Calculated properties

r²SCAN predicts that Ni$_5$RhPt$_4$ (P4/mmm) has a unit cell volume of 129.9 Å³ and a number of formula units Z of 1.

PBEsol+D3(BJ) predicts that CsCl-type LaHg has a cell volume V of 54.12 Å³ and a number of formula units Z of 1.

PET-OMat-S (machine-learned potential) predicts that Au$_3$Ag$_3$Ga$_2$ (P-6m2) has a unit cell volume (Z = 1) of 141.0 Å³.

r²SCAN gives Ti$_4$AgGa$_7$Al$_4$ (P-42m) a unit cell volume of 251.0 Å³, a number of atoms in the cell of 16 and a volume per atom of 15.69 Å³.

r²SCAN gives CaCu$_4$Zn$_2$ (I4/mmm) a cell volume V of 204.4 Å³ and a number of formula units Z of 2.

vdW-DF2 gives Li$_2$HfN$_2$ (P-3m1) a conventional cell volume (Z = 1) of 51.85 Å³ and a volume per atom of 10.37 Å³.

HSE predicts that NaCa2Br5 (Cmcm) has a unit cell volume of 1163 Å³ and a number of atoms in the cell of 32.

revTPSS predicts that Ta$_3$PtN (Pm-3m) has a unit-cell volume (5 atoms) of 73.39 Å³.

HSE predicts that Fe$_2$Ti$_2$O$_7$ (Cm) has a cell volume V (44 atoms) of 596.6 Å³.

r²SCAN gives Hf2TaAl (P4/mmm) a cell volume (4 atoms) of 77.80 Å³.

SevenNet-0 (machine-learned potential) predicts that InSnF$_5$ (Immm) has a volume of the unit cell of 293.3 Å³ and a number of atoms in the cell of 14.

r2SCAN+U gives GdFeO3-type YTiO$_3$ a unit cell volume of 232.4 Å³ and a number of formula units Z of 4.

GGA-PBE predicts that Cu2GaInO4 (P-3m1) has a cell volume of 102.8 Å³ and a number of atoms in the cell of 8.

rVV10 predicts that As$_2$SeOBr$_2$ (Pm) has a unit cell volume of 148.3 Å³ and a number of atoms in the cell of 6.

GGA-PBEsol predicts that Ag2CoSn (P4/nmm) has a cell volume of 127.8 Å³ and a number of formula units Z of 2.

r²SCAN gives Fr$_2$GeO$_3$ (C2/m) a volume of the conventional unit cell of 568.1 Å³, a number of atoms in the cell of 24 and a volume per atom of 23.67 Å³.

MACE-MPA-0 (machine-learned potential) gives Ni$_5$Cu (Cm) a cell volume V (Z = 2) of 132.6 Å³.

GGA-PBEsol gives Cs$_2$RbKClF$_3$ (Pm) a unit-cell volume of 220.9 Å³ and a number of formula units Z of 1.

PBE+D3(BJ) predicts that Cu$_6$STe$_5$ (Pmm2) has a unit cell volume of 245.2 Å³ and a number of formula units Z of 1.

rVV10 predicts that SrPb$_2$I$_6$ (C2/m) has a cell volume V of 782.7 Å³ and a number of atoms in the cell of 18.

r²SCAN gives D022 HfGa3 (I4/mmm) a cell volume of 134.3 Å³ and a number of atoms in the cell of 8.

r²SCAN gives B2 YAl a unit cell volume of 46.73 Å³ and a number of formula units Z of 1.

GGA-PBEsol predicts that Na$_2$Cd$_2$AsP (P-4m2) has a volume of the conventional unit cell of 133.1 Å³ and a number of atoms in the cell of 6.

r²SCAN predicts that NbV$_5$C$_3$ (C2/m) has a unit cell volume (Z = 4) of 418.0 Å³.